Calculated properties

YAs5O14 [Pnma, #62]; r²SCAN; phonon mean free path at which the normalized cumulative κL reaches 0.5 (BTE with r2SCAN, T = 300 K) 8.0 nm; Tr(κL)/3 of the isotopically pure material at 300 K (BTE, r2SCAN functional) 1.27 W/m-K; τ_4ph⁻¹/τ_tot⁻¹ for heat-carrying modes (r2SCAN-BTE, T = 300 K) 24.5 %
HfNiSi [P-62m, #189]; r²SCAN; phonon mean free path at which the normalized cumulative κL reaches 0.5 (BTE with r2SCAN, T = 300 K) 31.1 nm; τ_4ph⁻¹/τ_tot⁻¹ for heat-carrying modes (r2SCAN-BTE, T = 300 K) 5.5 %